{"compound": "Au₉In₃BiSb₂", "space_group": "R3", "method": "SevenNet-l3i5 (machine-learned potential)", "cell volume V (hexagonal axes) [Å³]": 1040, "number of atoms in the cell": 45, "volume per atom [Å³]": 23.11}
{"compound": "Hg₄TeSe₃", "space_group": "P-43m", "method": "PBEsol+D3(BJ)", "cell volume V [Å³]": 235.0, "number of formula units Z": 1}